platinum palladium silicide (PtPdSi2) (No. 31) by PBEsol => conventional cell volume (8 atoms) 118.2 Å³, volume per atom 14.77 Å³
Dy-Au-In compound DyAu2In (No. 225) by r2SCAN => conventional cell volume (Z = 4) 333.1 Å³